r2SCAN predicts that a dilute Al solute in RuO2 (space group P42/mnm) (remark: it replaces Ru; with a chemical potential of -1.38 eV for the replaced atom) has an enthalpy of solution from the pure element of -5.91 eV.
G₀W₀@r2SCAN predicts that HfTaN2 (space group P63/mmc, no. 194) has a τe at 2 eV (G₀W₀) of 7.0 fs, a hot-electron inelastic mean free path at 2 eV calculated with G0W0 of 3.6 nm, a hot-electron inelastic mean free path at 5 eV calculated with G0W0 of 0.5 nm, a G0W0 quasiparticle lifetime of holes 2 eV below the Fermi level of 11.7 fs and a hole IMFP at 2 eV (G0W0) of 5.5 nm.
PBE0 gives a silicon-site vacancy in α-quartz silica (space group P3221, no. 154) a metastable charge-state transition level (0/-1) referenced to the VBM of 4.73 eV.
r2SCAN+rVV10 predicts that C10H14O4Pd (space group P21/c, no. 14) has a mean net atomic charge of Pd from Bader analysis of 0.97 e, a mean net atomic charge of H from Bader analysis of 0.05 e, a mean net atomic charge of C from Bader analysis of 0.28 e and a mean net atomic charge of O from Bader analysis of -1.14 e.
r2SCAN+U predicts that norrishite (KLiMn2Si4O12) (at a temperature of 600 K) has a phononic part of the thermal conductivity for heat flow along the crystallographic a axis of 4.2 W/(m K), a b-axis lattice thermal conductivity of 4.6 W/(m K) and a c-axis lattice thermal conductivity of 0.76 W/(m K).
r2SCAN predicts that V6O13 (space group Fmmm) has a shortest V–O distance of 1.64 Å.
sX-LDA predicts that CdHg3S2TeSe (space group Amm2, no. 38) has a computed Eg of 0.00 eV.
r2SCAN+rVV10 gives the W5Si3(100)/BaNb7O9(001) interface a W_sep of 1.55 J/m^2, a minimum distance across the interface d_min of 1.95 Å and a ΔΦ (W5Si3 relative to BaNb7O9) of 3.27 eV.